DFT-r2SCAN run on trigonal Sc2C in P-3m1, trigonal finished: cell volume V (3 atoms) = 54.34 Å³
DFT-PBEsol run on rhombohedral Rb4ZnP2 in R-3m, rhombohedral finished: unit-cell volume (hexagonal axes) = 779.8 Å³, number of formula units Z = 3
DFT-PBEsol run on rhombohedral Zr3N in R-3c, rhombohedral finished: unit cell volume (hexagonal axes, Z = 6) = 424.0 Å³
DFT-HSE06 run on Pd5Cu in P-62m finished: unit cell volume (6 atoms) = 87.58 Å³
MACE-MPA-0 (machine-learned potential) run on ZrHfO4 in P-4m2 finished: cell volume (6 atoms) = 69.21 Å³
PET-MAD-S 1.6+D3(BJ) (machine-learned potential) run on C4H15B11Br6Si in P-1 finished: unit cell volume = 981.6 Å³, number of formula units Z = 2, volume per atom = 13.27 Å³
DFT-r2SCAN run on orthorhombic HoFeC2 in Amm2, orthorhombic finished: unit cell volume = 96.96 Å³, number of atoms in the cell = 8, volume per atom = 12.12 Å³
r2SCAN+rVV10 run on ScAlNb2Te6 in P3m1 finished: conventional cell volume = 1130 Å³, number of atoms in the cell = 40
DFT-r2SCAN run on orthorhombic La15ReO16Se4S8 in Pmm2, orthorhombic finished: volume of the unit cell = 898.9 Å³, number of formula units Z = 1
DFT-PBEsol run on Sr2TiSnO6 in I4/m finished: unit cell volume = 249.4 Å³, number of atoms in the cell = 20, volume per atom = 12.47 Å³
DFT-r2SCAN run on hexagonal CsCdCl3 in P6_3/mmc, hexagonal finished: volume of the unit cell = 307.5 Å³, number of formula units Z = 2
DFT-r2SCAN run on rhombohedral ZnFe2O4 in R3m, rhombohedral finished: unit cell volume (hexagonal axes) = 445.2 Å³, number of formula units Z = 6, volume per atom = 10.60 Å³
DFT-PBE run on rhombohedral BeSnO3 in R-3c, rhombohedral finished: conventional cell volume (hexagonal axes) = 313.5 Å³, number of formula units Z = 6
optB86b-vdW run on tetragonal YInBr4 in I4_1/a, tetragonal finished: unit cell volume = 823.4 Å³, number of atoms in the cell = 24, volume per atom = 34.31 Å³
DFT-r2SCAN run on FeRhBe2 in Fm-3m finished: unit cell volume (Z = 4) = 162.9 Å³
DFT-r2SCAN run on orthorhombic GaAlSe2 in Pnma, orthorhombic finished: unit-cell volume = 394.3 Å³, number of formula units Z = 4